Calculated properties

With r²SCAN, we obtain for Sc5GaAl4 (P4/mmm) an ε″ (interband, 3 eV) of 14 and an ε″ (interband, 5 eV) of 5.9.

Calculations on Ti5Ru4Rh (P4/mmm, no. 123) with r²SCAN yield an ε″ (interband, 0.5 eV) of 42, an ε″ (interband, 0.75 eV) of 29, an ε″ (interband, 1 eV) of 26, an ε″ (interband, 1.25 eV) of 20, an ε″ (interband, 1.5 eV) of 21 and an ε″ (interband, 2 eV) of 32.

Calculations on Sc4CCl5 (C2/m, no. 12) with r²SCAN yield an ε″ (interband, 0.5 eV) of 4.4, an ε″ (interband, 0.75 eV) of 5.0, an ε″ (interband, 1 eV) of 3.3, an ε″ (interband, 1.25 eV) of 2.4, an ε″ (interband, 1.5 eV) of 3.8 and an ε″ (interband, 2 eV) of 7.7.

With r²SCAN, we obtain for SrNi4Ga2 (I4/mcm, no. 140) an ε″ (interband, 0.5 eV) of 60, an ε″ (interband, 0.75 eV) of 49, an ε″ (interband, 1 eV) of 37, an ε″ (interband, 1.25 eV) of 25, an ε″ (interband, 1.5 eV) of 20 and an ε″ (interband, 2 eV) of 14.

Calculations on Sc3HfZr (C2/m, no. 12) with r²SCAN yield an ε″ (interband, 0.5 eV) of 65, an ε″ (interband, 0.75 eV) of 42, an ε″ (interband, 1 eV) of 29, an ε″ (interband, 1.25 eV) of 27, an ε″ (interband, 1.5 eV) of 24 and an ε″ (interband, 2 eV) of 21.

With r²SCAN, we obtain for Th(BH4)3 (Fm-3c, no. 226) an ε″ (interband, 0.5 eV) of 5.8, an ε″ (interband, 0.75 eV) of 12, an ε″ (interband, 1 eV) of 1.9, an ε″ (interband, 1.25 eV) of 2.6, an ε″ (interband, 1.5 eV) of 4.3 and an ε″ (interband, 2 eV) of 0.06.

With r²SCAN, we obtain for NbWIr2 (P4/mmm, no. 123) an ε″ (interband, 3 eV) of 24 and an ε″ (interband, 5 eV) of 15.

With r²SCAN+rVV10, we obtain for La2YZrO (P4/mmm, no. 123) an ε″ (interband, 0.5 eV) of 59, an ε″ (interband, 0.75 eV) of 60, an ε″ (interband, 1 eV) of 43, an ε″ (interband, 1.25 eV) of 41, an ε″ (interband, 1.5 eV) of 32 and an ε″ (interband, 2 eV) of 18.

With r²SCAN, we obtain for SrRhPdGe2 (P4/nmm, no. 129) an ε″ (interband, 0.5 eV) of 30, an ε″ (interband, 0.75 eV) of 38, an ε″ (interband, 1 eV) of 41, an ε″ (interband, 1.25 eV) of 25, an ε″ (interband, 1.5 eV) of 25 and an ε″ (interband, 2 eV) of 15.

With r²SCAN+rVV10, we obtain for As (P-3m1, no. 164) an ε″ (interband, 0.5 eV) of 0.00, an ε″ (interband, 0.75 eV) of 0.00, an ε″ (interband, 1 eV) of 0.01, an ε″ (interband, 1.25 eV) of 0.07, an ε″ (interband, 1.5 eV) of 0.84 and an ε″ (interband, 2 eV) of 3.7.

Calculations on LaRh2Al2 (I4/mmm, no. 139) with r²SCAN yield an ε″ (interband, 0.5 eV) of 85, an ε″ (interband, 0.75 eV) of 61, an ε″ (interband, 1 eV) of 40, an ε″ (interband, 1.25 eV) of 27, an ε″ (interband, 1.5 eV) of 21 and an ε″ (interband, 2 eV) of 18.

With r²SCAN, we obtain for LaMg2Ga6 (Immm, no. 71) an ε″ (interband, 0.5 eV) of 33, an ε″ (interband, 0.75 eV) of 26, an ε″ (interband, 1 eV) of 32, an ε″ (interband, 1.25 eV) of 37, an ε″ (interband, 1.5 eV) of 35 and an ε″ (interband, 2 eV) of 36.

With r²SCAN, we obtain for La2RuPd (P4/mmm, no. 123) an ε″ (interband, 3 eV) of 14 and an ε″ (interband, 5 eV) of 8.4.

With r²SCAN, we obtain for NaLi2In6 (Immm, no. 71) an ε″ (interband, 0.5 eV) of 48, an ε″ (interband, 0.75 eV) of 23, an ε″ (interband, 1 eV) of 16, an ε″ (interband, 1.25 eV) of 18, an ε″ (interband, 1.5 eV) of 24 and an ε″ (interband, 2 eV) of 34.

With r²SCAN, we obtain for Sc10Ge3Si3 (P-62m, no. 189) an ε″ (interband, 3 eV) of 13 and an ε″ (interband, 5 eV) of 9.2.

Calculations on La2Au3Si (Fmmm) with r²SCAN yield an ε″ (interband, 0.5 eV) of 59, an ε″ (interband, 0.75 eV) of 43, an ε″ (interband, 1 eV) of 42, an ε″ (interband, 1.25 eV) of 26, an ε″ (interband, 1.5 eV) of 21 and an ε″ (interband, 2 eV) of 13.

With r²SCAN, we obtain for YV2Ir2 (I4/mmm, no. 139) an ε″ (interband, 3 eV) of 13 and an ε″ (interband, 5 eV) of 15.

Calculations on Fe6IrGe (R-3m, no. 166) with r²SCAN yield an ε″ (interband, 3 eV) of 13 and an ε″ (interband, 5 eV) of 7.7.

With r²SCAN, we obtain for Ni9SiSb2 (P4/mmm, no. 123) an ε″ (interband, 3 eV) of 9.4 and an ε″ (interband, 5 eV) of 8.4.

Calculations on SrPt2GaGe (P4/nmm, no. 129) with r²SCAN yield an ε″ (interband, 0.5 eV) of 70, an ε″ (interband, 0.75 eV) of 45, an ε″ (interband, 1 eV) of 39, an ε″ (interband, 1.25 eV) of 28, an ε″ (interband, 1.5 eV) of 25 and an ε″ (interband, 2 eV) of 14.

With r²SCAN+rVV10, we obtain for SrGa2Bi (P21/m) an ε″ (interband, 3 eV) of 14 and an ε″ (interband, 5 eV) of 6.8.

With r²SCAN, we obtain for Zr3NiIrAuZn3 (P-6) an ε″ (interband, 3 eV) of 13 and an ε″ (interband, 5 eV) of 8.9.

Calculations on Sc2ZrIr3 (P4/mmm, no. 123) with r²SCAN yield an ε″ (interband, 3 eV) of 11 and an ε″ (interband, 5 eV) of 16.

With r²SCAN, we obtain for Cu6Au5In (Cmmm, no. 65) an ε″ (interband, 3 eV) of 8.0 and an ε″ (interband, 5 eV) of 5.1.